DFT results

vdW-DF-C09 run on InCu3 [P-6m2] finished: unit cell volume = 57.46 Å³, number of atoms in the cell = 4
r2SCAN meta-GGA run on LaNi4Si [Cmmm] finished: volume of the conventional unit cell (12 atoms) = 170.2 Å³
HSE06 hybrid DFT run on AlGa3PAsSb2 [Pm] finished: unit-cell volume (8 atoms) = 201.0 Å³
DFT (PBEsol) run on PtPdAlZn [Fmmm] finished: conventional cell volume (Z = 8) = 447.6 Å³
r²SCAN0 run on Pd8Pt7RuF48 [R-3] finished: cell volume (hexagonal axes, Z = 3) = 2521 Å³
r2SCAN meta-GGA run on K2TiF8 [C2/m] finished: cell volume (22 atoms) = 354.0 Å³, volume per atom = 16.09 Å³
HSE06 hybrid DFT run on Zr3TiSe8 [Cmmm] finished: cell volume V = 612.0 Å³, number of atoms in the cell = 24
HSE06 hybrid DFT run on NaCl-type NpSe finished: volume of the unit cell = 195.8 Å³, number of atoms in the cell = 8
r2SCAN meta-GGA run on Mo3GaC2 [P63/mmc] finished: unit cell volume = 148.7 Å³, number of formula units Z = 2, volume per atom = 12.39 Å³
r2SCAN meta-GGA run on NbV3Au3 [P6mm] (remark: not the ground state; doubtful) finished: cell volume = 113.9 Å³, number of atoms in the cell = 7
DFT (PBEsol) run on KMgSb [P4/nmm] finished: cell volume = 186.2 Å³, number of formula units Z = 2, volume per atom = 31.03 Å³
r2SCAN meta-GGA run on Rb4W4O13 [P4/mmm] finished: unit cell volume = 287.1 Å³, number of atoms in the cell = 21, volume per atom = 13.67 Å³
r2SCAN meta-GGA run on Zr2TaRh [P4/mmm] finished: unit cell volume (4 atoms) = 75.74 Å³, volume per atom = 18.94 Å³
r²SCAN+rVV10 run on BaAu2O2 [I41/amd] finished: volume of the unit cell (20 atoms) = 373.4 Å³
WC run on SrCaCu2Ga2 [P-3m1] finished: unit cell volume = 127.5 Å³, number of formula units Z = 1
AM05 run on NaLiBeGeSe4 [I-4] finished: unit-cell volume (Z = 2) = 370.9 Å³
DFT (PBEsol) run on zinc-blende SiGe finished: cell volume = 170.1 Å³, number of formula units Z = 4
DFT (PBEsol) run on La6RhCo2 [P-31m] finished: cell volume V = 269.0 Å³, number of formula units Z = 1
r2SCAN meta-GGA run on KRbLaSbSe4 [P2/m] finished: conventional cell volume = 256.3 Å³, number of atoms in the cell = 8
r²SCAN+D3(BJ) run on InGaAlTe3 [Cm] finished: unit cell volume = 781.1 Å³, number of formula units Z = 4, volume per atom = 32.55 Å³
PBE+U run on Tl2NiFeF7 [Imma] finished: volume of the conventional unit cell = 700.0 Å³, number of atoms in the cell = 44
r2SCAN meta-GGA run on NiAs-type FeSb [P6_3/mmc] finished: volume of the unit cell = 73.84 Å³, number of formula units Z = 2
r2SCAN meta-GGA run on La2IrPd [Amm2] finished: cell volume = 196.6 Å³, number of atoms in the cell = 8
r2SCAN meta-GGA run on ZnGaTiN3 [R3m] finished: unit cell volume (hexagonal axes) = 195.7 Å³, number of formula units Z = 3, volume per atom = 10.87 Å³
PET-OMat-S (machine-learned potential) run on Be2SnSiPAs3 [P1] finished: volume of the conventional unit cell = 162.6 Å³, number of formula units Z = 1, volume per atom = 20.33 Å³
r2SCAN meta-GGA run on ScHf4Zr3N8 [R-3m] finished: unit cell volume (hexagonal axes) = 563.5 Å³, number of atoms in the cell = 48
DFT (PBE) run on rock-salt YBi [Fm-3m] finished: unit cell volume (8 atoms) = 253.6 Å³
PET-MAD-S 1.6 (machine-learned potential) run on V2WCN2 [P3m1] finished: volume of the conventional unit cell (Z = 1) = 55.56 Å³
r2SCAN meta-GGA run on BaZn2Ge2O7 [Cmcm] finished: unit cell volume (Z = 4) = 728.5 Å³, volume per atom = 15.18 Å³
r²SCAN+rVV10 run on C10H18Cu3N4O16P4 [P-1] finished: unit cell volume = 496.1 Å³, number of atoms in the cell = 55
r²SCAN+U run on Cr(SO4)2 [P1] finished: unit-cell volume = 421.7 Å³, number of atoms in the cell = 33
r²SCANh run on Pb3Zn3WO6(PO4)2 [P321] finished: cell volume V (23 atoms) = 314.9 Å³